r²SCAN+rVV10 predicts that a-Ge15Sb20Se65 (at.%) (remark: a learned potential made the glass) has an optical relative permittivity ε_opt of 8.09 and an ε_s of 16.2. r²SCAN+rVV10 predicts that amorphous Sn38Zn36Ga26 oxide (remark: a learned potential made the glass) has an optical relative permittivity ε_opt of 4.10 and an ε_s of 13.9. r²SCAN+rVV10 predicts that a-SnO2-ZnO (molar ratio 58:42) (remark: a learned potential made the glass) has an optical relative permittivity ε_opt of 4.33 and an ε_s of 16.0.